| crystal | symmetry | system | theory | result |
|---|---|---|---|---|
| alpha-CrF4 | - | - | r²SCAN+U+rVV10 and HSE06 | strongest infrared line 523 cm-1; strongest infrared line's intensity 715 km/mol; total infrared intensity 1811 km/mol; highest polar longitudinal frequency 845 cm-1 |
| LaSbO | I4/mmm, No. 139 | - | r2SCAN | reflectance (450 nm) 41 %; reflectance (550 nm) 43 %; reflectance (633 nm) 64 %; reflectance (650 nm) 65 % |
| RuRaCl6 | C2/c, No. 15 | - | r²SCAN+rVV10 | energy above hull 0.0 meV/atom; cohesive energy 3.66 eV/atom; density 4.01 g/cm³; formation energy with spin-orbit coupling -1.628 eV/atom |
| La5C2Cl9 | P-1, No. 2 | - | r2SCAN | hole mass (at 11° from c) 6.2 m_e; hole mass (at 15° from the normal to the bc plane) 42 m_e |
| cubic antiperovskite Mg3AsN | - | hole-type charge carriers | r²SCAN+SOC | Seebeck coefficient at 600 K (doping 1e+18 per cm³) 571 μV/K; Seebeck coefficient at 600 K (doping 1e+19 per cm³) 374 μV/K; Seebeck coefficient at 600 K (doping 1e+20 per cm³) 195 μV/K; Seebeck coefficient at 600 K (doping 1e+21 per cm³) 86 μV/K |
| SnBi2Se4 | R-3m, No. 166 | - | r²SCAN and r²SCAN+rVV10 | electronic permittivity 18.9; ionic permittivity 84.0; refractive index 4.35; birefringence 0.852; reflectance below the gap 0.392; electronic polarisability 40.7 Å³ per formula unit |
| BiMg2BaSb | P3m1, No. 156 | at a temperature of 300 K | r²SCAN+rVV10 | frequency below which heat is carried (50%) 46 cm-1; frequency below which heat is carried (90%) 80 cm-1 |
| NiFe2S4 | Fd-3m | - | r2SCAN | mean Bader basin volume (Ni) 12.2 Å³; mean Bader basin volume (Fe) 9.1 Å³; mean Bader basin volume (S) 18.5 Å³ |
| Bi2O3 | P-421c, No. 114 | (1 1 0) surface plane, O-terminated, with Bi beneath | r2SCAN | filled surface states above valence top 0.16 eV; tensile surface stress averaged over directions 0.0 N/m |
| Cd5Te4S | R3m, No. 160 | - | derived from HSE06, and from the study of doping limits (r²SCAN+rVV10, against HSE06's band edges) | span between the two doping limits 1.95 eV |
| RuPdSrGe2 | I-4m2, No. 119 | in the SrNiRuGe2 lattice | GAM | density of states within about 0.2 eV of the Fermi level 0.412 states/eV per atom |
| Ba4MgGe2N6 | Fddd | - | r²SCAN shifted to the HSE06 gap | refractive index at long wavelengths 2.33; electronic permittivity 5.41; refractive index at 589 nm 2.46; birefringence at long wavelengths 0.044; birefringence at 589 nm 0.056; Abbe number 12 |